Computed values

SnSe grown in a hydrogen ambient (10^0 bar, 700 °C, anion share 1) with Na at a doping level of 10^17.5 cm⁻³; VASP (PBEsol with hybrid band edges) (remark: in holes, at the solubility limit); log10 of the maximum achievable doping in cm⁻³: 20.44
GaAs, doped with 10^15.5 cm⁻³ C, grown at 550 °C with anion share 0.42; VASP (PBEsol) (remark: in holes, at the solubility limit); log10 of the maximum achievable doping in cm⁻³: 16.40
Ge with 35% Si, doped with 10^19.4 cm⁻³ Ga, grown at 850 °C with 10^−1.5 bar of hydrogen, annealed at 650 °C; our DFT code (r2SCAN) (remark: in holes, at the solubility limit); log10 of the maximum achievable doping in cm⁻³: 20.77
cubic BN, doped with 10^18.7 cm⁻³ Be, grown at 1700 °C with anion share 1 and 10^−3.5 bar of hydrogen, annealed at 575 °C; VASP (PBEsol) (remark: hydrogen from H2 or its compound with the anion, whichever gives it the lower chemical potential; in holes, at the solubility limit); log10 of the maximum achievable doping in cm⁻³: 19.92
SnS (dopant: K, doping density: 10^19.25/cm³, growth: 250 °C at anion share 1); our DFT code (r2SCAN) (remark: in holes, at the solubility limit); log10 of the maximum achievable doping in cm⁻³: 19.22
magnesium-doped CuAlO2 containing 50 mol% CuGaO2, with a dopant concentration of 10^20.5 cm⁻³, after growth in 10^−2 bar of hydrogen at 950 °C, copper share 1 and anion share 0.6 followed by annealing at 600 °C; our DFT code (r2SCAN) (remark: hydrogen from H2 or its compound with the anion, whichever gives it the lower chemical potential; in holes, at the solubility limit); log10 of the maximum achievable doping in cm⁻³: 20.99
GaSb, doped with 10^18.87 cm⁻³ Zn, grown at 400 °C with anion share 0.5; our DFT code (r2SCAN) (remark: in holes, at the solubility limit); log10 of the maximum achievable doping in cm⁻³: 20.52
Ge:Ga,Sn grown at 900 °C with [Ga] = 10^19.85 cm⁻³ and [Sn] = 10^20.7 cm⁻³; our DFT code (r2SCAN) (remark: in holes, at the solubility limit); log10 of the maximum achievable doping in cm⁻³: 20.95